LaSc(AsO4)2 (space group P-3m1) by DFT (r2SCAN) => bulk modulus 107 GPa
cubic caesium potassium antimonide, tin atom occupying an antimony lattice site by hybrid DFT (HSE06) => transition level above valence band (+1/0) 0.41 eV, transition level below conduction band (+1/0) 1.36 eV, transition level above valence band (0/-1) 1.13 eV, transition level below conduction band (0/-1) 0.64 eV
MnGe(SO4)3 (space group R3c) by r2SCAN+U and HSE06 => largest clamped film e31f 0.26 C/m², largest harvesting figure 1.2 GPa
Mn5Ni6Al (space group Immm) by DFT (PBEsol) => energy of formation -0.1 eV/atom
SrCo2P4 (space group I4/mmm) by DFT (r2SCAN) => states at the Fermi level per eV per atom of its element (Sr 4d) 0.24, states at the Fermi level per eV per atom of its element (Co 3d) 0.81, states at the Fermi level per eV per atom of its element (P 3p) 0.22
C15H14N4O (space group P-1) by r2SCAN+rVV10 => electron mass (at 2° from a) 5.8 m_e, electron mass (at 5° from [01−1]) 30 m_e
La2Ni2SbAs (space group P-6m2) by DFT (r2SCAN) => mean Bader basin volume (La) 22.2 Å³, mean Bader basin volume (Ni) 17.6 Å³, mean Bader basin volume (Sb) 28.8 Å³, mean Bader basin volume (As) 25.1 Å³
orthorhombic AISe, negative charge carriers (e⁻) by r2SCAN with spin–orbit coupling (remark: The undoped crystal's own electrons and holes change the coefficient by 10 μV/K or more up to 10¹⁸ per cm³ at 900 K, and the second set's often at heavier doping and lower temperature too. Those values hang on the gap, and on giving electrons and holes the same relaxation time. r2SCAN usually makes a gap too narrow. HSE06 gives these bands a gap of 0.99 eV) => Seebeck coefficient at 300 K (doping 1e+18 per cm³) -173 μV/K, Seebeck coefficient at 300 K (doping 1e+19 per cm³) -57 μV/K
InRuSbO6 (space group P4_2nm) by hybrid DFT (HSE06) => calculated least direct gap 2.41 eV
C22H34MnN6O12 (space group P-1) by r2SCAN+rVV10 => mean Bader charge (N) -1.33 e, mean Bader charge (H) 0.29 e, mean Bader charge (Mn) 1.57 e, mean Bader charge (C) 0.53 e, mean Bader charge (O) -1.26 e
Sr2Ag2AsP (space group P-6m2) by r2SCAN shifted to the HSE06 gap => refractive index at long wavelengths 3.38, electronic permittivity 11.4, refractive index at 589 nm 3.77, birefringence at long wavelengths 0.695, birefringence at 589 nm 0.435, onset of direct absorption at 1 per μm 0.63 eV
HfMo2 (space group P6_3/mmc) by DFT (r2SCAN) => absorption of a small sphere in water (400 to 700 nm) 9.6 μm²/μm³, absorption of a small sphere in water (700 to 1350 nm) 2.7 μm²/μm³